Calculated properties

Calculations on Li₂Co(CO₃)₂·4H₂O in #15 with r²SCAN+U+rVV10 yield an energy above the ground-state hull of 9 meV atom⁻¹ and a volumetric mass density of 2.32 g/cc. Calculations on Cs₃NpCl₈ in #9 with r²SCAN+U yield an energy above the ground-state hull of 107 meV atom⁻¹ and a volumetric mass density of 3.68 g/cc. Calculations on AgPdF₆ in #2 with DFT (r2SCAN) yield an energy above the ground-state hull of 0.0 meV atom⁻¹, a crystal binding energy relative to isolated atoms of 2.95 eV atom⁻¹ and a volumetric mass density of 5.13 g/cc. With r²SCAN+U+rVV10, we obtain for Cs₂LiTiCl₆ in #71 an energy above the ground-state hull of 0.0 meV atom⁻¹ and a volumetric mass density of 3.43 g/cc. Calculations on InS in #58 with DFT (r2SCAN) yield an energy above the ground-state hull of 0.0 meV atom⁻¹, a crystal binding energy relative to isolated atoms of 3.38 eV atom⁻¹ and a volumetric mass density of 4.91 g/cc. As measured, it has a density of 5.2 g/cm³ (orthorhombic, 298 K). Calculations on KCuAlF6 in Pnma with DFT (r2SCAN) yield an energy above the ground-state hull of 0.0 meV atom⁻¹, a crystal binding energy relative to isolated atoms of 4.57 eV atom⁻¹ and a volumetric mass density of 3.56 g/cc. With r²SCAN+rVV10, we obtain for CsIn₂Sn₂Cl₇ in #44 an energy above the ground-state hull of 104 meV atom⁻¹, a crystal binding energy relative to isolated atoms of 3.15 eV atom⁻¹, a volumetric mass density of 3.57 g/cc and a DFT+SOC formation energy of -1.293 eV atom⁻¹. Calculations on Cs₂OsO₂Br₄ in #139 with r²SCAN+rVV10 yield an energy above the ground-state hull of 33 meV atom⁻¹, a crystal binding energy relative to isolated atoms of 3.72 eV atom⁻¹, a volumetric mass density of 4.76 g/cc and a DFT+SOC formation energy of -1.296 eV atom⁻¹. With r²SCAN+rVV10, we obtain for Cs₈H₅F₃ in #166 an energy above the ground-state hull of 8 meV atom⁻¹, a crystal binding energy relative to isolated atoms of 2.56 eV atom⁻¹ and a volumetric mass density of 4.04 g/cc. With DFT (r2SCAN), we obtain for half-Heusler TiNiGe an energy above the ground-state hull of 0.0 meV atom⁻¹, a crystal binding energy relative to isolated atoms of 5.15 eV atom⁻¹ and a volumetric mass density of 6.71 g/cc. When TiNiGe (NiTiSi type, Pnma) is measured, the density is 7.11 g/cm³ (293 K, X-ray density, X-ray diffraction). With r²SCAN+rVV10, we obtain for CuH₂C₁₀O₄F₁₂ in #2 an energy above the ground-state hull of 209 meV atom⁻¹, a crystal binding energy relative to isolated atoms of 4.92 eV atom⁻¹ and a volumetric mass density of 2.45 g/cc. With DFT (r2SCAN), we obtain for Na₄(BrO₃)(ClO₃)₃ in #146 an energy above the ground-state hull of 125 meV atom⁻¹, a crystal binding energy relative to isolated atoms of 2.88 eV atom⁻¹ and a volumetric mass density of 2.74 g/cc. Calculations on Ba₂Si₂Te₅ in #33 with r²SCAN+rVV10 yield an energy above the ground-state hull of 0.0 meV atom⁻¹, a crystal binding energy relative to isolated atoms of 4.00 eV atom⁻¹, a volumetric mass density of 5.31 g/cc and a DFT+SOC formation energy of -1.040 eV atom⁻¹. Calculations on CaCuF₅ in #15 with DFT (r2SCAN) yield an energy above the ground-state hull of 9 meV atom⁻¹, a crystal binding energy relative to isolated atoms of 4.24 eV atom⁻¹ and a volumetric mass density of 3.42 g/cc. With r²SCAN+U, we obtain for Ba₃CoRu₂O₉ in #164 an energy above the ground-state hull of 10 meV atom⁻¹ and a volumetric mass density of 6.93 g/cc. With r²SCAN+rVV10, we obtain for Rb₂SrCeBr₈ in #10 an energy above the ground-state hull of 104 meV atom⁻¹, a crystal binding energy relative to isolated atoms of 3.60 eV atom⁻¹ and a volumetric mass density of 3.61 g/cc.